Simulation summary

r2SCAN+rVV10 gives C20H16Br2CuN8O8 (P-1) a calculated smallest direct gap of 1.61 eV. G0W0@r2SCAN, plus r2SCAN's shift by spin-orbit coupling gives ilmenite sodium bismuthate (on the r2SCAN structure) a calculated smallest direct gap of 3.20 eV. hybrid DFT (HSE06) predicts that anti-Ruddlesden-Popper Ca4OP2 has a calculated smallest direct gap of 2.30 eV and a calculated electronic band gap Eg with SOC included of 2.04 eV. hybrid DFT (HSE06) predicts that Ca3Lu2O6 (C2/m) has a calculated smallest direct gap of 5.79 eV. rVV10 gives antifluorite lithium sulfide (Fm-3m) a calculated smallest direct gap of 4.17 eV. hybrid DFT (HSE06) predicts that CdGeRb2S4 (Pca21) has a calculated smallest direct gap of 3.35 eV. hybrid DFT (HSE06) gives Ca4RuO6 (R-3c) a calculated smallest direct gap of 1.94 eV. hybrid DFT (HSE06) predicts that Lu2MgS4 (Fd-3m) has a calculated smallest direct gap of 2.88 eV and a calculated electronic band gap Eg with SOC included of 2.83 eV. hybrid DFT (HSE06) gives HO3Ta (P1) a calculated smallest direct gap of 4.38 eV, a calculated electronic band gap Eg with SOC included of 4.22 eV and a calculated smallest direct gap including spin–orbit coupling (SOC) of 4.37 eV. Experimentally, HO3Ta (phase not stated) has an optical gap of 4.7 eV (powder, described as N-doped, UV-vis diffuse reflectance). hybrid DFT (HSE06) predicts that Br6I2Na3U (C2/m) has a calculated smallest direct gap of 1.61 eV. hybrid DFT (HSE06) gives Sr3OS2 (C2/c) a calculated smallest direct gap of 3.68 eV and a calculated electronic band gap Eg with SOC included of 3.62 eV. hybrid DFT (HSE06) predicts that HP-Bi2O3 (P31c) has a calculated smallest direct gap of 2.63 eV, a calculated electronic band gap Eg with SOC included of 2.51 eV and a calculated smallest direct gap including spin–orbit coupling (SOC) of 2.51 eV. In the lab, Bi2O3 (α, monoclinic, P21/c) shows a band gap of 2.85 eV. In the lab, Bi2O3 (β, tetragonal, P-421c) shows a band gap of 2.58 eV. hybrid DFT (HSE06) predicts that Cs2TlIBr2 (I4/mmm) has a calculated smallest direct gap of 3.53 eV, a calculated electronic band gap Eg with SOC included of 3.09 eV and a calculated smallest direct gap including spin–orbit coupling (SOC) of 3.09 eV. r2SCAN+rVV10 predicts that AgBr4K2Tl (Cmcm) has a calculated smallest direct gap of 3.44 eV and a calculated electronic band gap Eg with SOC included of 3.18 eV. hybrid DFT (HSE06) gives NaO6Si2Y (P21/c) a calculated smallest direct gap of 6.54 eV and a calculated electronic band gap Eg with SOC included of 6.54 eV. hybrid DFT (HSE06) gives ZnSiO3 (Cmme) a calculated smallest direct gap of 5.82 eV, a volumetric mass density of 3.35 g/cm3 and a signed distance to the hull of all other phases (positive above) of 32 meV atom⁻¹. Experimentally, ZnSiO3 (amorphous) has a density of 3.86 g/cm³ (glass). hybrid DFT (HSE06) predicts that BBa3N3 (P4/mmm) has a calculated smallest direct gap of 1.42 eV and a calculated electronic band gap Eg with SOC included of 1.32 eV. hybrid DFT (HSE06) gives AcErPdSe3 (P21/m) (remark: 4f levels left out) a calculated smallest direct gap of 0.81 eV, a calculated electronic band gap Eg with SOC included of 0.68 eV and a calculated smallest direct gap including spin–orbit coupling (SOC) of 0.79 eV. DFT (r2SCAN) predicts that MgNb2O9Ra3 (P-3m1) has a calculated smallest direct gap of 3.46 eV and a calculated electronic band gap Eg with SOC included of 3.29 eV. hybrid DFT (HSE06) predicts that kermesite (antimony oxysulfide) has a calculated smallest direct gap of 1.96 eV. hybrid DFT (HSE06) gives layered FeHLiO5S a calculated smallest direct gap of 4.23 eV. hybrid DFT (HSE06) predicts that delafossite CoCuO2 has a calculated smallest direct gap of 3.25 eV. hybrid DFT (HSE06) predicts that OSe2Y2 (Ibam) has a calculated smallest direct gap of 2.00 eV and a calculated electronic band gap Eg with SOC included of 1.22 eV. r2SCAN+rVV10 predicts that I4RbTl3 (Cmmm) has a calculated smallest direct gap of 2.59 eV and a calculated electronic band gap Eg with SOC included of 2.11 eV. hybrid DFT (HSE06) gives CaLa2O6Pd (P21/c) a calculated smallest direct gap of 3.65 eV and a calculated electronic band gap Eg with SOC included of 3.60 eV. hybrid DFT (HSE06) gives As2Ba2Zn (Ibam) a calculated smallest direct gap of 1.36 eV, a volumetric mass density of 5.29 g/cm3 and a signed distance to the hull of all other phases (positive above) of -67 meV atom⁻¹. hybrid DFT (HSE06) gives Cs2AgPu3O12 (R-3m) a calculated smallest direct gap of 1.97 eV. DFT (r2SCAN) gives AgAuO2 (P21/c) a calculated smallest direct gap of 1.10 eV and a calculated electronic band gap Eg with SOC included of 0.83 eV. hybrid DFT (HSE06) gives Rb2K2IrO4 (C2/m) a calculated smallest direct gap of 2.41 eV. hybrid DFT (HSE06) predicts that Na2Mg(SO3)2·2H2O (P-1) has a calculated smallest direct gap of 6.66 eV and a calculated electronic band gap Eg with SOC included of 6.64 eV. hybrid DFT (HSE06) predicts that F6LiMnV (P42nm) has a calculated smallest direct gap of 3.59 eV. r2SCAN+rVV10 predicts that BrSbZn2 (I-42d) has a calculated smallest direct gap of 1.48 eV and a calculated electronic band gap Eg with SOC included of 1.36 eV.